{"compound": "zinc-blende silicon carbide", "system": "C_{Si}-P_{Si} associate", "method": "HSE06", "binding energy (positive if they attract) (Fermi level at the valence band's top) [eV]": 0.00, "binding energy (positive if they attract) (Fermi level at mid-gap) [eV]": 0.00, "binding energy (positive if they attract) (Fermi level at the conduction band's bottom) [eV]": 0.00, "binding energy (positive if they attract) (between neutral defects) [eV]": 0.00}
{"compound": "gallium nitride", "system": "In_{Ga}-H_{i} associate", "method": "HSE06", "binding energy (positive if they attract) (Fermi level at the valence band's top) [eV]": 0.15, "binding energy (positive if they attract) (Fermi level at mid-gap) [eV]": 0.15, "binding energy (positive if they attract) (Fermi level at the conduction band's bottom) [eV]": 0.16, "binding energy (positive if they attract) (between neutral defects) [eV]": 0.15}
{"compound": "α-quartz silica", "space_group": "No. 154", "system": "V_{Si}-H_{i} associate", "method": "PBE0", "remark": "v_Si(-3) may not be converged", "binding energy (positive if they attract) (v_Si(-3) + H_i(+1) → v_Si–H_i(-2)) [eV]": 5.62}
{"compound": "monoclinic hafnium oxide", "space_group": "No. 14", "system": "Lu_{Hf}-S_{O} associate", "method": "PBE0", "remark": "a level of Lu_Hf–S_O may be missing", "binding energy (positive if they attract) (Lu_Hf(-1) + S_O(+4) → Lu_Hf–S_O(+3)) [eV]": 1.25, "binding energy (positive if they attract) (Lu_Hf(-1) + S_O(+2) → Lu_Hf–S_O(+1)) [eV]": 0.76, "binding energy (positive if they attract) (Lu_Hf(-1) + S_O(0) → Lu_Hf–S_O(-1)) [eV]": 0.19}